Simulation summary

* cobalt tetrafluoride (space group P2_1/c, No. 14): DFT (r2SCAN) energy of formation -1.81 eV/atom